Calculated properties

* LuAgRb₂Cl₆ (Fm-3m): HSE06 mean atomic volume 30.1 A^3/atom